First-principles data

We ran DFT (r2SCAN) on PdZr3S6 [R-3] and found that its shear modulus is 25.2 GPa, its Young's modulus is 66.3 GPa, its Poisson ratio is 0.32, its density is 4.55 g/cm³, its hydrostatic bulk modulus is 59.7 GPa and its universal anisotropy index is 4.2. When the (010) surface of NTiZr [Pmmn, no. 59] (thickness t = 10.3 Å) is calculated with DFT-PBEsol, the surface energy is 1.87 J/m². When an orthorhombic Ca2Sn(100)/orthorhombic Si2N2O(110) heterostructure is calculated with r2SCAN+rVV10 with HSE06 band edges, the valence offset (film less substrate) is 3.99 eV and the conduction offset (film less substrate) is -2.28 eV. We ran r2SCAN+rVV10 on a-In0.55Si0.26W0.19O1.92 (remark: a learned potential made the glass) and found that its density is 5.687 g/cm³, its Young's modulus is 80.631 GPa, its mean coordination of the cations is 5.059, its mean bond length is 1.983 Å and its formation energy is -2.210 eV/atom. We ran DFT (r2SCAN) on the (112) surface of CaSi2 [I41/amd] (ending in Si over Ca) and found that its surface energy is 0.66 J/m². When Im-3m Ta(100) on I-42d AgGaS2(110) is calculated with r2SCAN+rVV10 with HSE06 band edges (remark: this method failed a lab check: a barrier's change between two metals on one substrate), the electron barrier is 0.65 eV and the hole barrier is 1.63 eV. We ran PET-OMat-S (machine-learned potential) on MgPt2Ga [P4/mmm] and found that its formation energy is -0.75 eV per atom. When AsBaGaO [P6_3mc, no. 186] (T = 300 K) is calculated with DFT (r2SCAN), the lattice thermal conductivity is 6.3 W/(m K), the isotopically pure lattice thermal conductivity is 6.3 W/(m K), the lattice thermal conductivity in 100 nm grains is 4.2 W/(m K), the lattice thermal diffusivity is 3.9 mm²/s, the isochoric heat capacity is 1.63 MJ/(m³ K) and the heat capacity weighted anharmonic linewidth percent of frequency is 1.1. We ran DFT (r2SCAN) on Au2CdPbS2Se2 [Fmm2, no. 42] (lattice fixed to that of Ag2CdPbS2Se2) and found that its mean distance to the nearest neighbour is 2.532 Å and its mean distance from the Au site to its 4 nearest neighbours is 2.546 Å. When HfTi3O8 [Immm] is calculated with r2SCAN+D3(BJ), the formation energy is -3.44 eV per atom. We ran DFT (r2SCAN) on Ta3Cu [Cmmm] and found that its states at the Fermi level is 0.84 per eV per atom. We ran DFT (r2SCAN) on Na2PdS2 [Cmc2_1, no. 36] (T = 300 K) and found that its median speed (heat carriers along the worst direction) is 1.5 km/s and its median lifetime (heat carriers along the worst direction) is 6.4 ps.